Formula, Symmetry, Theory, Remark, Mixing energy relative to HfO2 and ZrO2 in the Pnma structure [meV/atom]
monoclinic HfZr3O8, No. 6, r²SCAN+D3(BJ), doubtful: it includes the strain energy of another functional's geometry, 0.340